DFT results

Q: What does HSE06+SOC give for holes in monoclinic MgB12C2?
A: The thermopower S with 1e+18 carriers/cm³ at 300 K is 575 uV/K, the thermopower S with 1e+19 carriers/cm³ at 300 K is 378 uV/K, the thermopower S with 1e+20 carriers/cm³ at 300 K is 192 uV/K and the thermopower S with 1e+21 carriers/cm³ at 300 K is 69 uV/K.

Q: What does HSE06 give for ZrScMgN3 in Cmcm?
A: The calculated lowest direct bandgap is 1.56 eV and the calculated electronic band gap Eg with SOC included is 1.26 eV.

Q: What does r²SCAN give for Ag3Pt in Pm-3m?
A: The ν_VRH is 0.374, the vL (polycrystal) is 3.791 km/s, the polycrystalline transverse sound velocity is 1.702 km/s and the elastic Debye temperature θD is 223.5 K.

Task: estimate the r²SCAN with HSE06 band edges result for interstitial zirconium (Zr_{i}) in ZrSr6O8 in Fm-3m (in the growth environment that most promotes this defect).
Answer: defect formation energy ΔHD,q (q = +2, EF = EV) -5.31 eV, defect formation energy ΔHD,q (q = +1, EF = EV) -0.75 eV, defect formation energy ΔHD,q (q = 0, EF = EV) 3.59 eV and defect formation energy ΔHD,q (q = -1, EF = EV) 8.64 eV